## nowackiite (Zn₃Cu₆As₄S₁₂)
r²SCAN results
conduction-band effective mass: 0.75 m0

## Ba3SrTa2Se9 (P-3m1)
vdW-DF results
remark: doubtful: the gap is so narrow that the bands may be inverted
conduction-band effective mass: 0.29 m0

## gold gallium selenide (AuGaSe₂) (I-42m)
r²SCAN+D3(BJ)-ATM+SOC results
conduction-band effective mass: 0.49 m0

## lutetium gallium oxide (LuGaO₃) (R-3c)
WC results
conduction-band effective mass: 0.37 m0

## Ga₂In₄Se₅S (P3m1), +1.2% [1-100] uniaxial strain
HSE06+D3 results
conduction-band effective mass: 0.15 m0

## Mg2NiO3 (C2/m)
r²SCAN+U results
conduction-band effective mass: 5.60 m0

## francium thallium aluminum hydride (Fr₂TlAlH₆) (Fm-3m)
r²SCAN results
conduction-band effective mass: 0.54 m0

## PdSO₃ (P2₁/m)
r²SCAN+rVV10 results
conduction-band effective mass: 3.00 m0

## strontium bismuth iodide (Sr₃BiI₃) (Pm-3m)
r²SCAN+rVV10 results
conduction-band effective mass: 0.43 m0

## Bi2MgO5 (Pbca)
r²SCAN results
conduction-band effective mass: 0.47 m0

## strontium vanadium oxide (SrV₆O₁₁) (Cc)
r²SCAN+U results
conduction-band effective mass: 3.60 m0

## CrICl₂ (C2/m)
r²SCAN+U+rVV10 results
conduction-band effective mass: 9.60 m0

## yttrium ruthenium iodide (Y₆RuI₁₀) (P-1)
r²SCAN+rVV10 results
conduction-band effective mass: 7.30 m0

## HgTl2PbBr4 (C2/m)
MVS results
conduction-band effective mass: 0.35 m0

## bismuth copper sulfide (BiCuS₂) (Pm)
r²SCAN results
conduction-band effective mass: 0.46 m0

## RaPtO3 (P63mc)
r²SCAN results
conduction-band effective mass: 1.60 m0

## Ag₇S₂BrCl₂ (Imm2)
r²SCAN results
conduction-band effective mass: 0.30 m0

## strontium yttrium fluoride (SrY₂F₈) (P4/mmm)
r²SCAN results
conduction-band effective mass: 0.95 m0

## intermetallic K₄BeBi₂ (R-3m)
PBEsol results
conduction-band effective mass: 0.20 m0

## Zn2MnI6 (C2/m)
r²SCAN+U+rVV10 results
conduction-band effective mass: 0.46 m0

## LiMn(SO4)(OH) (P21/c)
r²SCAN+U results
conduction-band effective mass: 0.58 m0

## neltnerite (Mn₆CaSiO₁₂)
r²SCAN+U results
conduction-band effective mass: 3.00 m0

## yttrium lutetium tantalum oxide (Y₃Lu₃Ta₂O₁₄) (C2), +1.2% shear deformation between [010] and [001]
r²SCAN+rVV10 results
conduction-band effective mass: 1.20 m0

## barium zinc molybdenum nitride (Ba₂ZnMoN₄) (Pmmn)
r²SCAN results
conduction-band effective mass: 0.76 m0

## c-Si
HSE06 with spin-orbit coupling where it matters, over all directions results
conduction-band effective mass: 0.27 m0
experimental value: electron mass = 1.08 m_e (density-of-states)

## rubidium cobalt vanadium chloride (RbCoVCl₆) (C2)
r²SCAN+U+rVV10 results
conduction-band effective mass: 12.00 m0

## ScAs₃O₉ (Cc)
r²SCAN results
conduction-band effective mass: 0.66 m0

## lanthanum aluminum selenide (LaAlSe₃) (R-3c)
PBEsol results
conduction-band effective mass: 0.69 m0

## zinc chromium oxide (ZnCr₂O₇) (P2₁)
r²SCAN results
conduction-band effective mass: 6.20 m0

## BaCaAl4O8 (Pm)
PBEsol results
remark: doubtful
conduction-band effective mass: 1.35 m0

## potassium ytterbium oxide (KYbO₂) (R-3m)
HSE06 results
conduction-band effective mass: 0.42 m0

## ZrTiS₃Se (Cm)
optPBE-vdW results
remark: doubtful: the gap is so narrow that the bands may be inverted
conduction-band effective mass: 0.67 m0